compound	space group	case	theory	remark	surface energy [J/m2]
Sc2IrO6	P42/mnm	(110) surface	DFT (r2SCAN)	-	0.98
P2-CoNaO₂(101̄2) surface	P6₃/mmc	non-spin-polarized	DFT (r2SCAN)	-	1.53
InMg₂PN₄(230) surface	Pmn2₁	MgIn (out of Mg₄In₂P₂N₄) termination above N, N, Mg₃InP₂N₄ (out of Mg₄In₂P₂N₄) and N	DFT (r2SCAN)	-	1.61
K₂SiN₂(010) surface	Ibam	-	DFT (r2SCAN)	-	0.39
IrTaHf₂(110) surface	P4/mmm	d_slab = 6.9 Å	DFT (r2SCAN)	-	2.17
ordered Mg₀.₆Hg₀.₄Se(421̄) surface	C2	-	DFT (r2SCAN)	-	0.39
BaCa2Se3	P-3m1	(10-10) surface, ending in Se (out of CaSe) over Ca (out of CaSe) and BaSe	r2SCAN+rVV10	-	1.04
Ba4SrGe2N6	Cc	(111) surface	DFT (r2SCAN)	may be polar	0.82
AgYCa₂(110) surface	P4mm	d_slab = 10.3 Å	optB88-vdW	doubtful: it includes the strain energy of another functional's geometry	0.70
RhMg₄La(001) surface	Pmma	La termination above 2 Mg	DFT (r2SCAN)	-	1.16
FeCo4Ni3	R3m	(11-20) surface, 6.1 Å film	MEAM (force field)	-	2.07
CoOF(011) surface	Pmn2₁	-	r2SCAN+U	may be polar	0.89
Ni₈Pt(110) surface	I4/mmm	d_slab = 10.6 Å	MEAM (force field)	-	1.79
SnPt₅(100) surface	Cmmm	d_slab = 10.0 Å	DFT (r2SCAN)	-	1.62
CdZnSeS	R3m	(11-20) surface, ending in CdZnSeS over CdZnSeS	DFT (r2SCAN)	-	0.27
ilmenite-type ZnSiO₃(0001) surface	R3̄	-	DFT (r2SCAN)	-	0.69
Ru₆VSc₅(132) surface	Cmmm	-	DFT (r2SCAN)	-	2.14
CuPd₃Fe(100) surface	Cmcm	d_slab = 5.8 Å	DFT (r2SCAN)	-	1.82
GaNaK₂P₂(011) surface	Ibam	P termination above K	r2SCAN+rVV10	-	0.54
AuAg₃Ca₂(010) surface	Cm	AuAg3Ca2 termination above AuAg3Ca2	DFT (r2SCAN)	-	0.88
YHf2WRe5	C2221	(100) surface	DFT (r2SCAN)	-	2.69
AlFe₄Si₃(112̄0) surface	R3	-	DFT (r2SCAN)	-	2.12
Ag₂GdSi₂(112) surface	I4/mmm	Si termination above GdAg₂	DFT (r2SCAN)	-	1.17
RuAsTe(001) surface	P2₁/c	d_slab = 8.8 Å	DFT (PBEsol)	-	1.21